- Ga0.5Sc0.5TaO4 (P2/c), random alloy: HSE06 energy gap E<sub>g</sub> from the VBM to the CB valley at k ≈ (0.12, 0, 0.36) 5.51 eV, energy gap E<sub>g</sub> from the VBM to the CB valley at k ≈ (0.29, 0.49, 0.35) 5.77 eV, energy gap E<sub>g</sub> from the VBM to the CB valley at k ≈ (0.05, 0.5, 0.34) 5.80 eV, energy gap E<sub>g</sub> from the VBM to the CB valley at k ≈ (0.36, 0, −0.39) 5.86 eV, energy gap E<sub>g</sub> from the VBM to the CB valley at k ≈ (0.3, 0, 0.18) 5.95 eV
- MgTaBiO<sub>6</sub> (P4<sub>2</sub>/mnm), random substitutional alloy: HSE06 energy gap E<sub>g</sub> from the VBM to the CB valley at k ≈ (0.2, 0, 0) 2.70 eV